intermetallic Re2Fe7 (#164) / r²SCAN / unit-cell volume: 109.8 Å³ / number of atoms in the cell: 9
211 MAX phase Nb2AlC / optB86b-vdW / cell volume (Z = 2): 116.1 Å³
La4Mo3O12 (lanthanum molybdenum oxide) (#2) / r2SCAN+U / volume of the conventional unit cell: 248.3 Å³ / number of atoms in the cell: 19
Ag4(SO4)Te (#198) / r2SCAN+rVV10 / volume of the conventional unit cell: 646.8 Å³ / number of formula units Z: 4
ZrVN (zirconium vanadium nitride) (#129) / GGA-PBE / volume of the unit cell: 77.22 Å³ / number of atoms in the cell: 6 / volume per atom: 12.87 Å³
intermetallic In7Sn3 (#12) / HSE / unit cell volume: 539.3 Å³ / number of formula units Z: 2 / volume per atom: 26.97 Å³
Ta2WMo5 (I4/mmm) / r2SCAN+SOC / unit cell volume: 258.7 Å³ / number of formula units Z: 2
intermetallic TiPt2Al4 (#166) / GGA-PBEsol / volume of the conventional unit cell (hexagonal axes, Z = 3): 327.8 Å³
Cs2LiCoC6N6 (#225) / rSCAN / conventional cell volume (Z = 4): 1137 Å³ / volume per atom: 17.77 Å³
Cu4C4N4Se3S (#160) / r²SCAN / conventional cell volume (hexagonal axes): 905.3 Å³ / number of formula units Z: 3 / volume per atom: 18.86 Å³
Y2CuAgSe4 (yttrium copper silver selenide) (#6) / r²SCAN / unit cell volume (8 atoms): 197.4 Å³
Y2GaSnGe (yttrium gallium tin germanide) (#8) / HSEsol / unit cell volume: 228.0 Å³ / number of formula units Z: 2 / volume per atom: 22.80 Å³
HfTeCl2 (#71) / GGA-PBE / unit-cell volume (Z = 2): 266.4 Å³
Cs2NiAs2 (Cmcm) / r²SCAN / unit cell volume (20 atoms): 681.6 Å³
CsF3 (R-3m) / PBE0 / cell volume (hexagonal axes, Z = 3): 245.6 Å³ / volume per atom: 20.47 Å³
Mo4BSi (#124) / PET-OMat-S (machine-learned potential) / unit cell volume: 160.6 Å³ / number of formula units Z: 2 / volume per atom: 13.38 Å³
CuCd2GaS4 (copper cadmium gallium sulfide) (#82) / HISS / volume of the unit cell: 346.6 Å³ / number of atoms in the cell: 16
SrGaSnH (strontium gallium tin hydride) (#156) / LAK / conventional cell volume: 93.35 Å³ / number of formula units Z: 1
MnB4 (Immm) / optB88-vdW / unit cell volume (Z = 2): 73.72 Å³
Cr3FeCo4 (I4/mmm) / MACE-MPA-0 (machine-learned potential) / volume of the conventional unit cell (16 atoms): 173.9 Å³
CaYCu4Be3Al3 (#5) / r²SCAN / volume of the conventional unit cell (Z = 2): 353.0 Å³
RuNi2Ge4 (R-3m) / GAM / unit cell volume (hexagonal axes, Z = 3): 323.1 Å³ / volume per atom: 15.39 Å³
AlPO4 (#166) / r2SCAN+rVV10 / cell volume (hexagonal axes): 533.2 Å³ / number of formula units Z: 6
HfSnS2Se2 (#12) / r2SCAN+rVV10 / volume of the conventional unit cell: 296.3 Å³ / number of formula units Z: 2